Simulation summary

With perturbation theory (r2SCAN), we obtain for SnGeTeS [R3m] (temperature: 300, bands: hse06, carriers: holes, doping: 19) an ion-clamped dielectric constant passed to AMSET of 24.8.
With r²SCAN, we obtain for Sr<sub>4</sub>LaAg<sub>5</sub> [P4/mmm, tetragonal] a lanthanum electric field gradient (V<sub>zz</sub>) of 1.04 ×10²¹ V/m², a η<sub>Q</sub>(La) of 0.00, a La quadrupolar coupling magnitude of 5.19 MHz and a La NQR frequency ν<sub>NQR</sub> (highest line) of 1.11 MHz.
Calculations on Gd3ScO6 [Cmc21] (at 600 K) with r²SCAN yield a phonon thermal conductivity of 2.2 W/m·K, a κ<sub>L</sub> (isotopically pure) of 2.2 W/m·K, a lattice thermal conductivity of a polycrystal with 100 nm grains of 1.8 W/m·K, a lattice thermal diffusivity of 0.79 mm²/s, a constant-volume heat capacity of 2.79 MJ/(m³ K) and a heat-capacity-weighted anharmonic linewidth (% of frequency) of 5.4.
Calculations on Ca<sub>3</sub>Au<sub>2</sub>Zn<sub>2</sub>As<sub>4</sub> [P-3m1, trigonal] with r²SCAN yield an orbital-resolved DOS at E<sub>F</sub> for Ca 3d (eV⁻¹ per Ca atom) of 0.016, an orbital-resolved DOS at E<sub>F</sub> for Au 5d (eV⁻¹ per Au atom) of 0.018, an orbital-resolved DOS at E<sub>F</sub> for Zn 3d (eV⁻¹ per Zn atom) of 0.00, an orbital-resolved DOS at E<sub>F</sub> for As 4s (eV⁻¹ per As atom) of 0.004 and an orbital-resolved DOS at E<sub>F</sub> for As 4p (eV⁻¹ per As atom) of 0.031.
With r2SCAN with HSE06 band edges, we obtain for a N<sub>O</sub> center in burpalite (Na<sub>2</sub>CaZrSi<sub>2</sub>O<sub>7</sub>F<sub>2</sub>) (Wyckoff 4e, x = 0.13, y = 0.65, z = 0.84) a zero-phonon transition energy for electron capture by the q = 0 defect of 4.24 eV, a lattice relaxation energy for electron capture by the 0 charge state of 1.59 eV, an average vibrational quantum for electron capture by a centre of charge 0 of 78 meV, a lower bound on the HR factor for electron capture at charge 0 of 20.4, a classical electron capture barrier for charge state 0 of 1.11 eV and a luminescence peak if a centre of charge 0 captures an electron radiatively of 2.65 eV.
Calculations on C<sub>10</sub>H<sub>12</sub>N<sub>4</sub>O<sub>5</sub>S [P1, triclinic] with r2SCAN+rVV10 yield a shear modulus G of 8.0 GPa, a Young's modulus E of 21.3 GPa, a Poisson's ratio ν of 0.32, a volumetric mass density of 1.71 g/cc, a bulk modulus of 18.9 GPa and a universal anisotropic index of 3.1.
With DD-RSH-CAM, we obtain for Mg on Er's site in Er2HfS5 [Pnma] (remark: further charges may be stable; 4f levels left out) a (−1/+1) defect level above the top of the valence band of 0.11 eV and a (−1/+1) defect level below the bottom of the conduction band of 2.06 eV.
With r2SCAN with HSE06 band edges, we obtain for a V<sub>O</sub> center in SrMgP<sub>3</sub>O<sub>2</sub>N<sub>5</sub> [P2<sub>1</sub>/c, monoclinic] (Wyckoff 4e, x = 0.28, y = 0.55, z = 0.45) (remark: further charges may be stable) a no. of unpaired electrons for defect charge +2 of 0.00, a no. of unpaired electrons for defect charge +1 of 1 and a no. of unpaired electrons for defect charge 0 of 0.00.